Simulation summary

- MnFeTe4 [C2/m]: r²SCAN+rVV10 electronic density of states N(EF) with SO coupling 0.45 per eV per atom
- CuAuGa4 [P4/mmm]: DFT (r2SCAN) electronic density of states N(EF) with SO coupling 0.28 per eV per atom
- intermetallic Ba2Au15Sn2 [R-3m]: DFT (r2SCAN) electronic density of states N(EF) with SO coupling 0.33 per eV per atom
- intermetallic Li6Au5Cd [Immm]: DFT (r2SCAN) electronic density of states N(EF) with SO coupling 0.25 per eV per atom
- Ti2Ir5Pt [Pbam]: DFT (r2SCAN) electronic density of states N(EF) with SO coupling 0.52 per eV per atom, cohesive energy with SOC 6.61 eV atom⁻¹
- intermetallic Ca2Ag3Au2 [C2/m]: DFT (r2SCAN) electronic density of states N(EF) with SO coupling 0.33 per eV per atom
- zinc rhodium tin sulfide (ZnRhSnS4) [Imma]: DFT (r2SCAN) electronic density of states N(EF) with SO coupling 0.28 per eV per atom
- intermetallic IrAgZn2 [Fm-3m]: DFT (r2SCAN) electronic density of states N(EF) with SO coupling 0.34 per eV per atom
- intermetallic PdPt3Cu2 [P-3m1]: DFT (r2SCAN) electronic density of states N(EF) with SO coupling 0.81 per eV per atom
- Th2Os2Si2C [C2/m]: DFT (r2SCAN) electronic density of states N(EF) with SO coupling 0.61 per eV per atom
- intermetallic Ba2Ga2Sn [C2/m]: DFT (r2SCAN) electronic density of states N(EF) with SO coupling 0.41 per eV per atom
- Y3Ir2PtIn2Sn [Amm2]: DFT (r2SCAN) electronic density of states N(EF) with SO coupling 0.69 per eV per atom
- cerium palladium platinum phosphide (Ce2PdPtP2) [P-6m2]: DFT (r2SCAN) electronic density of states N(EF) with SO coupling 0.60 per eV per atom
- ThPSe [P4/nmm]: DFT (r2SCAN) electronic density of states N(EF) with SO coupling 0.19 per eV per atom
- intermetallic ScV6Sn4 [R-3m]: DFT (r2SCAN) electronic density of states N(EF) with SO coupling 0.44 per eV per atom
- intermetallic Li4MgCdSn2 [P-4m2]: DFT (r2SCAN) electronic density of states N(EF) with SO coupling 0.02 per eV per atom
- intermetallic WCr3Ir4 [I4/mmm]: DFT (r2SCAN) electronic density of states N(EF) with SO coupling 0.76 per eV per atom, cohesive energy with SOC 5.70 eV atom⁻¹
- palladium aluminum antimonide (Pd8Al2Sb) [C2/m]: DFT (r2SCAN) electronic density of states N(EF) with SO coupling 0.38 per eV per atom
- lanthanum gallium antimonide (La3GaSb) [P21/m]: r²SCAN+rVV10 electronic density of states N(EF) with SO coupling 0.46 per eV per atom
- intermetallic CuAgAuIn [F-43m]: DFT (r2SCAN) electronic density of states N(EF) with SO coupling 0.26 per eV per atom
- Ag2Sb3S6 [C2/m]: DFT (r2SCAN) electronic density of states N(EF) with SO coupling 0.43 per eV per atom
- intermetallic PdPt9Ga2 [P4/mmm]: DFT (r2SCAN) electronic density of states N(EF) with SO coupling 0.86 per eV per atom
- intermetallic Co2Ir6Ga [P42/mnm]: DFT (r2SCAN) electronic density of states N(EF) with SO coupling 0.77 per eV per atom
- cerium protactinium nitride (Ce5PaN6) [C2/m]: DFT (r2SCAN) electronic density of states N(EF) with SO coupling 0.71 per eV per atom